Task: estimate the r2SCAN+rVV10 result for Ca2Cs3NpS6 (space group C2/m, no. 12).
Answer: volume of the conventional unit cell 698.6 Å³ and number of formula units Z 2

Q: What does DFT (r2SCAN) give for HgHo3 (space group Pm, no. 6)?
A: The unit cell volume is 334.0 Å³ and the number of formula units Z is 3.

Task: estimate the DFT (r2SCAN) result for As3WY (space group P2_1/m, no. 11).
Answer: conventional cell volume (Z = 2) 301.4 Å³

Q: What does r2SCAN+D3(BJ) give for elemental selenium (space group P3_121, no. 152) (remark: doubtful: it relaxed to a cell whose proportions differ from the given one's by over 8%)?
A: The unit cell volume (3 atoms) is 81.03 Å³ and the volume per atom is 27.01 Å³.

Task: estimate the DFT (r2SCAN) result for In4TiGe3O14 (space group P21).
Answer: conventional cell volume 471.2 Å³ and number of formula units Z 2

Task: estimate the DFT (r2SCAN) result for B2Nb2Ru (space group P4/mnc, no. 128).
Answer: unit cell volume (20 atoms) 237.2 Å³

Task: estimate the BEEF-vdW result for zinc dibromide (space group P-3m1, no. 164).
Answer: unit cell volume 84.19 Å³ and number of atoms in the cell 3

Task: estimate the optB86b-vdW result for CaPt2SnTi (space group I-4m2, no. 119).
Answer: conventional cell volume 205.8 Å³, number of formula units Z 2 and volume per atom 20.58 Å³

Q: What does r2SCAN+rVV10 give for iodine(VII) fluoride (space group Pmn2_1, no. 31)?
A: The cell volume is 219.4 Å³ and the number of atoms in the cell is 16.

Q: What does DFT (PBE) give for Al2RuTi (space group F-43m, no. 216)?
A: The conventional cell volume is 232.9 Å³ and the number of formula units Z is 4.

Task: estimate the r2SCAN+rVV10+SOC result for Bi2GaS6Sc (space group Pm, no. 6).
Answer: conventional cell volume 246.1 Å³ and number of formula units Z 1

Task: estimate the DFT (PBEsol) result for CrGaTa5V (space group Pmm2, no. 25).
Answer: unit cell volume 128.1 Å³, number of formula units Z 1 and volume per atom 16.01 Å³

Q: What does DFT (LDA) give for rock-salt gallium(III) nitride?
A: The unit cell volume is 74.54 Å³, the number of atoms in the cell is 8 and the volume per atom is 9.318 Å³.

Q: What does DFT (LDA) give for N2ScY (space group Cmmm, no. 65)?
A: The unit-cell volume (24 atoms) is 298.0 Å³.

Task: estimate the hybrid DFT (HSE06) result for barium titanium oxide (space group P2_1/m, no. 11).
Answer: unit-cell volume (10 atoms) 192.5 Å³ and volume per atom 19.25 Å³

Q: What does hybrid DFT (HSE06) give for AgInSe4Zn2 (space group I-42m, no. 121)?
A: The unit cell volume is 409.1 Å³ and the number of formula units Z is 2.

Task: estimate the DFT (PBEsol) result for ordered Hf1.5Zr0.5Si (space group Fmm2, no. 42).
Answer: unit-cell volume 440.3 Å³ and number of atoms in the cell 24

Task: estimate the r2SCAN+U result for AlCoMgO4 (space group P4_122, no. 91).
Answer: volume of the unit cell (28 atoms) 264.3 Å³ and volume per atom 9.440 Å³

Task: estimate the PET-OMat-S (machine-learned potential) result for Ni2AgAl3 (space group P2/m).
Answer: unit cell volume 80.64 Å³ and number of formula units Z 1

Q: What does DFT (r2SCAN) give for S4Se4Ti3W (space group R3m, no. 160)?
A: The conventional cell volume (hexagonal axes, 36 atoms) is 745.4 Å³.

Task: estimate the DFT (PBEsol) result for Fe3Ge (space group Fm-3m).
Answer: unit-cell volume (16 atoms) 178.8 Å³ and volume per atom 11.18 Å³

Task: estimate the AM05 result for Al2NP (space group P3m1, no. 156).
Answer: unit cell volume 59.78 Å³, number of atoms in the cell 4 and volume per atom 14.95 Å³

Task: estimate the DFT (PBEsol) result for cubic cerium(IV) oxide.
Answer: unit cell volume 157.9 Å³ and number of atoms in the cell 12

Task: estimate the DFT (r2SCAN) result for half-Heusler AsIrZr.
Answer: unit-cell volume 229.6 Å³, number of atoms in the cell 12 and volume per atom 19.14 Å³